Computed values

Ca2Rh4PdSb3 (P-4m2, #115) | DFT (r2SCAN) | CIELAB lightness: 77 | color coordinate a*: 0.00 | b* coordinate in CIELAB colour space: 4 | chroma C*: 4
CaY5Bi6 (C2/m, #12) | r2SCAN+rVV10 | CIELAB lightness: 65 | color coordinate a*: 1 | b* coordinate in CIELAB colour space: -3 | chroma C*: 3
Ag3Sn (Pm-3m, #221) | DFT (r2SCAN) | CIELAB lightness: 84 | color coordinate a*: 13 | b* coordinate in CIELAB colour space: 2 | chroma C*: 13
Ca2Mg6In3 (P-62m) | DFT (r2SCAN) | CIELAB lightness: 84 | color coordinate a*: 0.00 | b* coordinate in CIELAB colour space: 0.00 | chroma C*: 0.00
Au6Zn2In (C2/m) | DFT (r2SCAN) | CIELAB lightness: 87 | color coordinate a*: 0.00 | b* coordinate in CIELAB colour space: 3 | chroma C*: 3
BiTeO4 (C2/c, #15) | DFT (r2SCAN) | CIELAB lightness: 46 | color coordinate a*: -4 | b* coordinate in CIELAB colour space: -4 | chroma C*: 6
TbB12 (Fm-3m) | DFT (r2SCAN) | CIELAB lightness: 64 | color coordinate a*: -2 | b* coordinate in CIELAB colour space: -5 | chroma C*: 5
CuZnAl (P2_1/m, #11) | DFT (r2SCAN) | CIELAB lightness: 88 | color coordinate a*: 0.00 | b* coordinate in CIELAB colour space: -3 | chroma C*: 4
Sc3S4 (I4/mmm) | DFT (r2SCAN) | CIELAB lightness: 55 | color coordinate a*: -11 | b* coordinate in CIELAB colour space: -7 | chroma C*: 13
La4SeS3 (Cmmm) | r2SCAN+rVV10 | CIELAB lightness: 62 | color coordinate a*: 30 | b* coordinate in CIELAB colour space: 18 | chroma C*: 35
Ca2PtSn3 (Cm) | DFT (r2SCAN) | CIELAB lightness: 79 | color coordinate a*: 0.00 | b* coordinate in CIELAB colour space: 0.00 | chroma C*: 0.00
SrTi2Pt2 (I4/mmm, #139) | DFT (r2SCAN) | CIELAB lightness: 74 | color coordinate a*: 1 | b* coordinate in CIELAB colour space: 5 | chroma C*: 5
La2Ni7 (P6_3/mmc, #194) | DFT (r2SCAN) | CIELAB lightness: 81 | color coordinate a*: 0.00 | b* coordinate in CIELAB colour space: 4 | chroma C*: 4
Co2N (dicobalt nitride) (Cmmm, #65) | DFT (r2SCAN) | CIELAB lightness: 81 | color coordinate a*: 1 | b* coordinate in CIELAB colour space: 2 | chroma C*: 2
Sr2RhPt3Bi4 (P-4m2) | r2SCAN+rVV10 | CIELAB lightness: 73 | color coordinate a*: 3 | b* coordinate in CIELAB colour space: 8 | chroma C*: 9
Hf3NiIr2Zn2Al (Amm2) | DFT (r2SCAN) | CIELAB lightness: 76 | color coordinate a*: -1 | b* coordinate in CIELAB colour space: -1 | chroma C*: 1